Computed values

When Sc2RuZn2 (space group I4/mmm) is calculated with PET-OMat-S (machine-learned potential), the unit cell volume (Z = 2) is 172.4 Å³.
We ran SevenNet-0 (machine-learned potential) on La<sub>2</sub>RuMnO<sub>6</sub> (space group #225) and found that its conventional cell volume is 510.6 Å³, its number of atoms in the cell is 40 and its volume per atom is 12.76 Å³.
We ran PBE+D3(BJ) on InGaPSb (space group R3m) and found that its unit-cell volume (hexagonal axes) is 328.2 Å³, its number of formula units Z is 3 and its volume per atom is 27.35 Å³.
We ran rev-vdW-DF2 on Zn2CrS4 (space group Fmm2) and found that its unit-cell volume is 609.0 Å³, its number of formula units Z is 4 and its volume per atom is 21.75 Å³.
We ran PET-OMat-S (machine-learned potential) on LiAgCl<sub>2</sub> (space group #156) and found that its unit cell volume is 97.19 Å³, its number of formula units Z is 1 and its volume per atom is 24.30 Å³.
When Ta<sub>4</sub>Nb<sub>2</sub>N<sub>3</sub> (space group #8) is calculated with MACE-MPA-0 (machine-learned potential), the cell volume V (Z = 2) is 245.6 Å³.
We ran r2SCAN+rVV10 on KLaTe<sub>2</sub> (space group #166) and found that its unit cell volume (hexagonal axes, 12 atoms) is 461.6 Å³.
When WVS3Se (space group P3m1) is calculated with PBE+D3(BJ), the unit-cell volume is 105.2 Å³ and the number of formula units Z is 1.